Simulation summary

| Formula | Space group | Method | Result |
|---|---|---|---|
| Cs$_4$KPb$_3$F$_{12}$ | Im-3m | DFT-r2SCAN | unit cell volume (40 atoms) 876.8 Å³ |
| Mo$_3$P | I-42m | DFT-PBEsol | unit cell volume (32 atoms) 455.7 Å³; volume per atom 14.24 Å³ |
| famatinite-type Cu$_3$AsSe$_4$ | - | DFT-r2SCAN | unit cell volume 342.6 Å³; number of atoms in the cell 16; volume per atom 21.41 Å³ |
| CaMg$_2$S$_3$ | P-3m1 | SCAN | unit cell volume 115.0 Å³; number of atoms in the cell 6 |
| LiLaGa$_6$ | P4/mmm | DFT-r2SCAN | conventional cell volume (8 atoms) 152.4 Å³; volume per atom 19.04 Å³ |
| Ag2InAsTe4 | I-4 | DFT-PBEsol | unit cell volume (16 atoms) 528.2 Å³; volume per atom 33.01 Å³ |
| PtNiSn2 | Pnnm | DFT-PBE | conventional cell volume 154.8 Å³; number of formula units Z 2 |
| SbIO$_2$F$_4$ | P-1 | r²SCAN+D4 | unit cell volume 258.2 Å³; number of formula units Z 2 |